First-principles data

formula, symmetry, functional, result
Rb₃CmSb₂O₆, P-3m1, DFT-r2SCAN, electron density of states mass 1.4 m_e; effective density of conduction states at 300 K 4e+19 per cm³; distance to the next conduction band of its spin 0.12 eV; hole mass 2.6 m_e; hole density of states mass 2.6 m_e; effective density of valence states at 300 K 1.1e+20 per cm³
K₂AuH₅, I4mm, DFT-r2SCAN, electron density of states mass 1.2 m_e; effective density of conduction states at 300 K 3.3e+19 per cm³; distance to the next conduction band 2.87 eV; hole mass 2.5 m_e; hole density of states mass 7.7 m_e; effective density of valence states at 300 K 5.3e+20 per cm³
Y₃SbS₆, Cmc2₁, DFT-r2SCAN, electron density of states mass 1.7 m_e; effective density of conduction states at 300 K 5.5e+19 per cm³; distance to the next conduction band 0.43 eV; hole mass 1.9 m_e; hole density of states mass 3.3 m_e; effective density of valence states at 300 K 1.5e+20 per cm³
strontium hexafluorosilicate (SrSiF₆), Fm-3m, DFT-r2SCAN, electron density of states mass 0.63 m_e; effective density of conduction states at 300 K 1.3e+19 per cm³; distance to the next conduction band 2.36 eV; hole mass 9.4 m_e; hole density of states mass 29 m_e; effective density of valence states at 300 K 4e+21 per cm³
NaInNpCl6, P-31c, r²SCAN+rVV10, electron density of states mass 16 m_e; effective density of conduction states at 300 K 1.6e+21 per cm³; distance to the next conduction band of its spin 0.00 eV; distance to the conduction bottom of the other spin 0.53 eV; hole mass 1.4 m_e; hole density of states mass 0.82 m_e
Cu₃ScSe₃, R-3, DFT-r2SCAN, electron density of states mass 3.7 m_e; effective density of conduction states at 300 K 1.8e+20 per cm³; distance to the next conduction band 0.06 eV; hole mass 0.52 m_e; hole density of states mass 1.1 m_e; effective density of valence states at 300 K 2.7e+19 per cm³
PaIrSn, F-43m, DFT-r2SCAN, electron density of states mass 1.6 m_e; effective density of conduction states at 300 K 5.2e+19 per cm³; distance to the next conduction band 0.42 eV; hole mass 0.97 m_e; hole density of states mass 4.7 m_e; effective density of valence states at 300 K 2.5e+20 per cm³
Ti₃SnO₈, Immm, DFT-r2SCAN, electron density of states mass 1.4 m_e; effective density of conduction states at 300 K 4.3e+19 per cm³; distance to the next conduction band 0.15 eV; hole mass 1.9 m_e; hole density of states mass 2.0 m_e; effective density of valence states at 300 K 7.1e+19 per cm³
TlIn2PaBr8, P2/m, r²SCAN+rVV10, electron density of states mass 25 m_e; effective density of conduction states at 300 K 3.1e+21 per cm³; distance to the next conduction band 0.17 eV; hole mass 1.5 m_e; hole density of states mass 1.4 m_e; effective density of valence states at 300 K 4.1e+19 per cm³
W₃MoS₈, P-6m2, r²SCAN+rVV10, electron density of states mass 1.4 m_e; effective density of conduction states at 300 K 4.1e+19 per cm³; distance to the next conduction band 0.36 eV; hole mass 0.82 m_e; hole density of states mass 0.73 m_e; effective density of valence states at 300 K 1.6e+19 per cm³
Cs2Li2SiSe4, P-1, r²SCAN+rVV10, electron density of states mass 0.50 m_e; effective density of conduction states at 300 K 8.8e+18 per cm³; distance to the next conduction band 0.65 eV; hole mass 2.0 m_e; hole density of states mass 2.1 m_e; effective density of valence states at 300 K 7.5e+19 per cm³
CsGaSe₃, P2₁/c, r²SCAN+rVV10, electron density of states mass 1.4 m_e; effective density of conduction states at 300 K 4.3e+19 per cm³; distance to the next conduction band 0.07 eV; hole mass 1.6 m_e; hole density of states mass 2.1 m_e; effective density of valence states at 300 K 7.8e+19 per cm³
C₇H₆ClNO₅, P2₁, r²SCAN+rVV10, electron density of states mass 6.1 m_e; effective density of conduction states at 300 K 3.8e+20 per cm³; distance to the next conduction band 0.00 eV; hole mass 35 m_e; hole density of states mass 23 m_e; effective density of valence states at 300 K 2.9e+21 per cm³
rubidium chlorate (RbClO₃), R3m, DFT-r2SCAN, electron density of states mass 2.2 m_e; effective density of conduction states at 300 K 8.2e+19 per cm³; distance to the next conduction band 0.00 eV; hole mass 3.9 m_e; hole density of states mass 4.1 m_e; effective density of valence states at 300 K 2.1e+20 per cm³
NiSeO3·2H2O, P21/c, r²SCAN+U, electron density of states mass 13 m_e; effective density of conduction states at 300 K 1.2e+21 per cm³; distance to the next conduction band of its spin 0.00 eV; hole mass 12 m_e; hole density of states mass 12 m_e; effective density of valence states at 300 K 1.1e+21 per cm³
tin(IV) selenite (Sn(SeO₃)₂), R3, r²SCAN+rVV10, electron density of states mass 5.4 m_e; effective density of conduction states at 300 K 3.1e+20 per cm³; distance to the next conduction band 1.51 eV; hole mass 5.3 m_e; hole density of states mass 17 m_e; effective density of valence states at 300 K 1.7e+21 per cm³
CdZn₂Cl₆, C2/c, r²SCAN+rVV10, electron density of states mass 0.48 m_e; effective density of conduction states at 300 K 8.4e+18 per cm³; distance to the next conduction band 0.91 eV; hole mass 4.1 m_e; hole density of states mass 5.9 m_e; effective density of valence states at 300 K 3.6e+20 per cm³
CeCr(PO₄)₂, P-3, r²SCAN+U, electron density of states mass 46 m_e; effective density of conduction states at 300 K 7.9e+21 per cm³; distance to the next conduction band of its spin 0.03 eV; distance to the conduction bottom of the other spin 0.73 eV; hole density of states mass 33 m_e; effective density of valence states at 300 K 4.7e+21 per cm³
KNpCl6, R-3, r²SCAN+rVV10, electron density of states mass 8.8 m_e; effective density of conduction states at 300 K 6.6e+20 per cm³; distance to the next conduction band of its spin 0.05 eV; hole density of states mass 21 m_e; effective density of valence states at 300 K 2.4e+21 per cm³; distance to the next valence band of its spin 0.28 eV
potassium metavanadate (KVO₃), P2₁/m, DFT-r2SCAN, electron density of states mass 12 m_e; effective density of conduction states at 300 K 1e+21 per cm³; distance to the next conduction band 0.24 eV; hole mass 3.2 m_e; hole density of states mass 6.9 m_e; effective density of valence states at 300 K 4.6e+20 per cm³
Ba₂Cu₂Cm₂Ti₂O₁₁, P4/mmm, DFT-r2SCAN, electron density of states mass 2.2 m_e; effective density of conduction states at 300 K 8.3e+19 per cm³; distance to the next conduction band of its spin 0.00 eV; hole mass 3.1 m_e; hole density of states mass 4.2 m_e; effective density of valence states at 300 K 2.2e+20 per cm³
Tl₄AgZn₃F₁₂, Im-3m, DFT-r2SCAN, electron density of states mass 9.6 m_e; effective density of conduction states at 300 K 7.4e+20 per cm³; distance to the next conduction band of its spin 3.57 eV; hole mass 1.5 m_e; hole density of states mass 1.4 m_e; effective density of valence states at 300 K 4.3e+19 per cm³
Cs₂US₂Br₄, C2/m, r²SCAN+rVV10, electron density of states mass 33 m_e; effective density of conduction states at 300 K 4.8e+21 per cm³; distance to the next conduction band 0.04 eV; hole mass 6.1 m_e; hole density of states mass 13 m_e; effective density of valence states at 300 K 1.2e+21 per cm³
Na₂LiRhO₄, P2/m, DFT-r2SCAN, electron density of states mass 15 m_e; effective density of conduction states at 300 K 1.5e+21 per cm³; distance to the next conduction band of its spin 0.00 eV; hole mass 2.5 m_e; hole density of states mass 6.8 m_e; effective density of valence states at 300 K 4.4e+20 per cm³